Calculated properties

Within DFT-PBEsol, Fe4Hf3Ta (P4/mmm) is found to have a volume of the unit cell (8 atoms) of 116.8 Å³.
Within DFT-r2SCAN, InPd3 (Pm-3m) is found to have a volume of the unit cell (4 atoms) of 63.97 Å³.
Zr4PtCu (Cmmm) was studied in EAM (force field) (remark: doubtful: it relaxed to a cell whose proportions differ from the given one's by over 8%), where its volume of the unit cell equals 237.0 Å³ and its number of formula units Z equals 2.
GeO2 (C2/m) was studied in rigid-ion Morse (force field), where its volume of the unit cell (72 atoms) equals 1726 Å³.
Within r²SCAN+rVV10, Dy2NiSb4 (P-4m2) is found to have a volume of the unit cell of 170.6 Å³, a number of atoms in the cell of 7 and a volume per atom of 24.37 Å³.
Within r²SCAN+D3(BJ), C22H24S4 (P-1) is found to have a volume of the unit cell (Z = 2) of 983.4 Å³.
Ag2BaS4Sn (I222) was studied in r²SCAN+D4, where its volume of the unit cell (16 atoms) equals 401.3 Å³ and its volume per atom equals 25.08 Å³.
ordered Ga0.4Al0.2In0.4Sb (R3m) was studied in AM05, where its volume of the unit cell (hexagonal axes, 30 atoms) equals 941.0 Å³.
Within DFT-PBEsol, Ca2CuO4 (I4/mmm) is found to have a volume of the unit cell (14 atoms) of 160.9 Å³ and a volume per atom of 11.49 Å³.
KRbLi2ZrTe4 (P2) was studied in SevenNet-l3i5 (machine-learned potential), where its volume of the unit cell equals 320.9 Å³, its number of formula units Z equals 1 and its volume per atom equals 35.65 Å³.
AlPt (P4/mmm) was studied in r²SCAN+rVV10, where its volume of the unit cell equals 28.66 Å³ and its number of atoms in the cell equals 2.
Within DFT-r2SCAN, Mo4N3 (Imm2) is found to have a volume of the unit cell (Z = 2) of 152.5 Å³.
Ru4Ta (I4/m) was studied in DFT-r2SCAN, where its volume of the unit cell (Z = 2) equals 144.8 Å³.
Within DFT-PBEsol, BiH3Mg3 (Pm-3m) is found to have a volume of the unit cell (7 atoms) of 147.6 Å³ and a volume per atom of 21.08 Å³.
Within DFT-r2SCAN, Ag2Au7In2 (Immm) is found to have a volume of the unit cell of 417.1 Å³ and a number of atoms in the cell of 22.
Within r²SCAN+rVV10, chalcopyrite lithium gallium telluride (I-42d) is found to have a volume of the unit cell (16 atoms) of 473.6 Å³.
Within DFT-PBEsol, Cs2TeF4Cl2 (I4/mmm) is found to have a volume of the unit cell of 547.2 Å³ and a number of formula units Z of 2.
Within DFT-PBEsol, indium sulfide (In2S3) (R-3c) is found to have a volume of the unit cell (hexagonal axes) of 659.2 Å³, a number of atoms in the cell of 30 and a volume per atom of 21.97 Å³.
Within DFT (LDA), Ag6CaPb2 (P4/mmm) is found to have a volume of the unit cell of 186.0 Å³ and a number of atoms in the cell of 9.
Co25Ni4 (I-43m) was studied in DFT-r2SCAN, where its volume of the unit cell equals 629.3 Å³ and its number of atoms in the cell equals 58.
Within MACE-MPA-0 (machine-learned potential), As2B3InN2 (Amm2) is found to have a volume of the unit cell of 228.3 Å³ and a number of formula units Z of 2.
Within rev-vdW-DF2, Cl4O4S3 (P1) is found to have a volume of the unit cell of 260.0 Å³ and a number of atoms in the cell of 11.
B2GdRh3 (P6/mmm) was studied in r²SCAN+rVV10, where its volume of the unit cell equals 78.24 Å³ and its number of atoms in the cell equals 6.
Cu3Au-type Mn3Rh was studied in DFT-PBE, where its volume of the unit cell equals 50.12 Å³, its number of atoms in the cell equals 4 and its volume per atom equals 12.53 Å³.
Co4HfNbSi4 (Cmmm) was studied in r²SCAN+rVV10, where its volume of the unit cell equals 254.7 Å³ and its number of atoms in the cell equals 20.
Within HSEsol, NaMgBSe3 (Pnma) is found to have a volume of the unit cell (Z = 4) of 581.0 Å³ and a volume per atom of 24.21 Å³.
Within r²SCAN+U, Cl9Mo2Tl3 (R3m) is found to have a volume of the unit cell (hexagonal axes, 42 atoms) of 1171 Å³.
Within DFT-PBE, pyrophanite (MnTiO3) (R-3) is found to have a volume of the unit cell (hexagonal axes) of 328.1 Å³ and a number of atoms in the cell of 30.
Within HSE12s, CuPbTi2 (P4/mmm) is found to have a volume of the unit cell (Z = 1) of 69.05 Å³ and a volume per atom of 17.26 Å³.
Within r²SCAN+D3(BJ), PtTeS4 (P-1) is found to have a volume of the unit cell (Z = 1) of 131.3 Å³.
Ag4Al4CaSr (Imma) was studied in DFT-PBEsol, where its volume of the unit cell equals 831.6 Å³, its number of formula units Z equals 4 and its volume per atom equals 20.79 Å³.
4H-germanium was studied in DFT-HSE06, where its volume of the unit cell (8 atoms) equals 183.5 Å³.